First-principles data

With DFT (r2SCAN), we obtain for rhombohedral nickel telluride (Ni₂Te₃) in R3̄c a resistivity times mean free path along worst axis of 16.4 ×10⁻¹⁶ Ω m².

Calculations on tetragonal La₂IrCu₃Sn₄ intermetallic in P4̄m2 with DFT (r2SCAN) yield a resistivity times mean free path along worst axis of 24.6 ×10⁻¹⁶ Ω m².

Calculations on orthorhombic CaIn₃Sn intermetallic in Cmcm with DFT (r2SCAN) yield a resistivity times mean free path along worst axis of 33.8 ×10⁻¹⁶ Ω m².

Calculations on tetragonal Pd₇GaAs₂Te₂ in I4/mmm with DFT (r2SCAN) yield a resistivity times mean free path along worst axis of 61.3 ×10⁻¹⁶ Ω m².

Calculations on tetragonal yttrium gold silicide (YAu₂Si₂) in P4/nmm with DFT (r2SCAN) yield a resistivity times mean free path along worst axis of 42.9 ×10⁻¹⁶ Ω m².

With r2SCAN+rVV10, we obtain for monoclinic Y₄Sb₂PSe in P2/m a resistivity times mean free path along worst axis of 28.8 ×10⁻¹⁶ Ω m².

Calculations on tetragonal calcium platinum silicide (CaPt₂Si₂) in I4/mmm with DFT (r2SCAN) yield a resistivity times mean free path along worst axis of 14.9 ×10⁻¹⁶ Ω m².

Calculations on tetragonal TiTa₂Al intermetallic in P4/mmm with DFT (r2SCAN) yield a resistivity times mean free path along worst axis of 12.4 ×10⁻¹⁶ Ω m².

Calculations on monoclinic Hf₂Pd₃Cu₄ intermetallic in C2/m with DFT (r2SCAN) yield a resistivity times mean free path along worst axis of 24.2 ×10⁻¹⁶ Ω m².

Calculations on orthorhombic La₃Ni₄ intermetallic in Immm with DFT (r2SCAN) yield a resistivity times mean free path along worst axis of 28.1 ×10⁻¹⁶ Ω m².

Calculations on monoclinic Ca₃Ni₄Ga₂ intermetallic in C2/m with DFT (r2SCAN) yield a resistivity times mean free path along worst axis of 38.8 ×10⁻¹⁶ Ω m².

Calculations on orthorhombic CoRh₅Ir₆ intermetallic in Immm with DFT (r2SCAN) yield a resistivity times mean free path along worst axis of 8.85 ×10⁻¹⁶ Ω m².

With DFT (r2SCAN), we obtain for orthorhombic nickel antimonide (Ni₅Sb) in Cmme a resistivity times mean free path along worst axis of 29.4 ×10⁻¹⁶ Ω m².

Calculations on orthorhombic ZrTiAl intermetallic in Cmcm with DFT (r2SCAN) yield a resistivity times mean free path along worst axis of 31.0 ×10⁻¹⁶ Ω m².

With DFT (r2SCAN), we obtain for tetragonal LaYSn intermetallic in I4/mmm a resistivity times mean free path along worst axis of 97.6 ×10⁻¹⁶ Ω m² and a spin polarisation of current of 51 %.

With DFT (r2SCAN), we obtain for tetragonal ThSiSe in I4/mmm a resistivity times mean free path along worst axis of 580 ×10⁻¹⁶ Ω m².

Calculations on monoclinic InSb₂Te in C2/m with r2SCAN+rVV10 yield a resistivity times mean free path along worst axis of 29.8 ×10⁻¹⁶ Ω m².

Calculations on tetragonal TaPd₆Cu intermetallic in P4/mmm with DFT (r2SCAN) yield a resistivity times mean free path along worst axis of 15.9 ×10⁻¹⁶ Ω m².

With DFT (r2SCAN), we obtain for rhombohedral K₂Pd₃Tl intermetallic in R3̄m a resistivity times mean free path along worst axis of 33.0 ×10⁻¹⁶ Ω m².

With DFT (r2SCAN), we obtain for SrAg3Al2 in Pnma a resistivity times mean free path along worst axis of 25.7 ×10⁻¹⁶ Ω m².

Calculations on tetragonal Ca₂Au₂Sn intermetallic in P4/mbm with DFT (r2SCAN) yield a resistivity times mean free path along worst axis of 22.9 ×10⁻¹⁶ Ω m².

With DFT (r2SCAN), we obtain for monoclinic CuAu₅Ga₄ intermetallic in C2/m a resistivity times mean free path along worst axis of 14.9 ×10⁻¹⁶ Ω m².

With DFT (r2SCAN), we obtain for monoclinic Ir₃Ge₂P₂ in P2₁/c a resistivity times mean free path along worst axis of 38.2 ×10⁻¹⁶ Ω m².

Calculations on monoclinic palladium zinc arsenide (Pd₈ZnAs₂) in Cm with DFT (r2SCAN) yield a resistivity times mean free path along worst axis of 18.5 ×10⁻¹⁶ Ω m².

With DFT (r2SCAN), we obtain for orthorhombic SrAgZn₂In intermetallic in Imm2 a resistivity times mean free path along worst axis of 16.3 ×10⁻¹⁶ Ω m².

With DFT (r2SCAN), we obtain for orthorhombic RhCuGa₂ intermetallic in Cmme a resistivity times mean free path along worst axis of 78.7 ×10⁻¹⁶ Ω m².

Calculations on tetragonal MnPd₃Al₄ intermetallic in P4/mmm with DFT (r2SCAN) yield a resistivity times mean free path along worst axis of 19.8 ×10⁻¹⁶ Ω m².

Calculations on ScTi2NiCu2Al3 in Amm2 with DFT (r2SCAN) yield a resistivity times mean free path along worst axis of 26.8 ×10⁻¹⁶ Ω m².

Calculations on orthorhombic ordered LaGa₂.₅Al₁.₅ in Ibam with DFT (r2SCAN) yield a resistivity times mean free path along worst axis of 30.9 ×10⁻¹⁶ Ω m².

With DFT (r2SCAN), we obtain for orthorhombic CoRh₂Pt₆ intermetallic in Fmmm a resistivity times mean free path along worst axis of 7.53 ×10⁻¹⁶ Ω m² and a spin polarisation of current of 16 %.

Calculations on CaY2Ag3 in P4/mmm with DFT (r2SCAN) yield a resistivity times mean free path along worst axis of 17.4 ×10⁻¹⁶ Ω m².

With DFT (r2SCAN), we obtain for rhombohedral Y₂Mg₂Zn₁₅ intermetallic in R3̄m a resistivity times mean free path along worst axis of 21.1 ×10⁻¹⁶ Ω m².